Simulation summary

ZnBeO2 (I-42d), holes | HSE06+SOC | peak τ-scaled power factor σS²/τ at 300 K: 23 ×10¹⁰ W/(m K² s) | peak τ-scaled power factor σS²/τ at 600 K: 53 ×10¹⁰ W/(m K² s) | peak τ-scaled power factor σS²/τ at 900 K: 66 ×10¹⁰ W/(m K² s)
Li2SeO4·H2O (#4) | HSE | computed VBM–CBM gap: 6.4 eV
beta-barium hexafluorozirconate, H in an interstitial position, under the most favorable growth conditions for the defect | r²SCAN with HSE06 band edges | formation energy for E_F in the middle of the band gap: 0.70 eV
Mg2HgZnS4 (P-4m2) | optB88-vdW | m_e*: 0.19 m0
Au6MgPd5 (#71) | r²SCAN | density of states at the Fermi level: 0.31 per eV per atom
palladium nitrate (#14) | r²SCAN+rVV10 | Pd a-axis RMS displacement at 298 K: 0.125 Å | square root of the b-axis mean-square displacement of Pd at 298 K: 0.108 Å | rms thermal displacement of Pd atoms parallel to c at 298 K: 0.092 Å | N a-axis RMS displacement at 298 K: 0.125 Å | square root of the b-axis mean-square displacement of N at 298 K: 0.115 Å | rms thermal displacement of N atoms parallel to c at 298 K: 0.100 Å
Au3Bi4La3 (#220), Sn replacing Bi, under the most favorable growth conditions for the defect | r²SCAN+rVV10 with HSE06 band edges | E_f(q = 0, E_F = E_VBM): 0.30 eV | E_f(q = -1, E_F = E_VBM): 0.40 eV
Ir3Y2Zr (#164) | r²SCAN | avg. Bader vol. (Y): 13.4 Å^3 | avg. Bader vol. (Zr): 13.2 Å^3 | avg. Bader vol. (Ir): 25.2 Å^3
Sr2FePdO6 (R-3) | r²SCAN+U | lattice vibrational free energy at 50 K: 53 meV/atom | lattice vibrational free energy at 100 K: 51 meV/atom | lattice vibrational free energy at 200 K: 39 meV/atom | lattice vibrational free energy at 298 K: 19 meV/atom | lattice vibrational free energy at 600 K: -82 meV/atom | lattice vibrational free energy at 1000 K: -273 meV/atom
AlF2H (#15) | r²SCAN | G_VRH: 58.13 GPa | Young's modulus (Voigt–Reuss–Hill average): 119.5 GPa | maximum zone-centre vibrational frequency of the computational cell: 2060 cm^-1 | enthalpy of mixing ΔH_mix from the R-3c end members AlH3 and AlF3: 30.34 meV/atom | Poisson's ratio (Voigt–Reuss–Hill average): 0.028 | v_L (polycrystal): 6.661 km/s
Ba16Cu31NaO32 (#12), (10-1) face | r²SCAN | VBM depth below vacuum: 3.3 eV
As2Li3Ra (#12) | r²SCAN shifted to the HSE06 gap | static refractive index n(0): 2.89 | optical permittivity ε_opt: 8.33 | 589 nm refractive index: 3.32 | Δn (long-wavelength limit): 0.242 | optical birefringence at 589 nm: 0.570 | photon energy at which the direct absorption coefficient reaches 1 μm⁻¹: 1.51 eV
In2Te5(I) (Cc), at 300 K | r²SCAN+rVV10 | median speed of the phonons responsible for heat conduction along the easiest heat-flow direction: 1.0 km/s | median τ of heat-carrying phonons along the κ_max direction: 13 ps
Ba4Cu2O7 (P21/c) | r²SCAN | m_h* (∥ b): 3.4 m0 | valence-band hole effective mass at an angle of 8° to a: 4.8 m0 | valence-band hole effective mass at an angle of 8° to the reciprocal axis c*: 8.2 m0
Ga2NiO6Sn (#146) | r²SCAN+U | Ni 3d orbital occupancy per atom: 8.2 | Ni 3d-band center vs. VBM (occupied states): -2.13 eV | Ga 4s orbital occupancy per atom: 0.5 | Ga 4s-band center vs. VBM (occupied states): -6.00 eV | Ga 4p orbital occupancy per atom: 0.7 | Ga 4p-band center vs. VBM (occupied states): -3.96 eV
C14H14BrNO5 (P21) | r²SCAN+rVV10 with HSE06 band edges | n-type doping limit below the CBM: 4.16 eV